Formula	Space group	Method	Result
Ge₅Sb₂Te₅	P3m1, No. 156	r2SCAN+D4	cell volume (Z = 1) 330.7 Å³; volume per atom 27.56 Å³
Zn₂Ni₂O₅	C2/m, No. 12	r2SCAN+U	unit cell volume (36 atoms) 359.6 Å³
Hf₃TiC₄	Cmmm, No. 65	r2SCAN	cell volume V (16 atoms) 191.0 Å³
AlIn₃P₄	P-43m, No. 215	PBEsol	cell volume V 192.2 Å³; number of atoms in the cell 8; volume per atom 24.02 Å³
LaI₃	Cmcm, No. 63	vdW-DF3-opt2	unit cell volume 617.6 Å³; number of atoms in the cell 16
Mg₂CoSn	P6₃/mmc, No. 194	r2SCAN	unit cell volume 145.5 Å³; number of formula units Z 2
Ag4Zn4Ga	I4/mmm	r2SCAN	cell volume (18 atoms) 282.6 Å³
Cu₂O	Pn-3m, No. 224	LDA	unit-cell volume 72.33 Å³; number of formula units Z 2
Hf2Ag	I4/mmm	r2SCAN+SOC	unit cell volume (Z = 2) 122.4 Å³
Ca₃Y₂Hf₇Al₂Te₅	I4/mmm, No. 139	PBEsol	cell volume 1867 Å³; number of atoms in the cell 76; volume per atom 24.57 Å³
Nb₄Pd₃	P6/mmm, No. 191	LDA	volume of the conventional unit cell 111.9 Å³; number of atoms in the cell 7
Ge₂Te₃	P-3m1, No. 164	optB86b-vdW	conventional cell volume (5 atoms) 136.9 Å³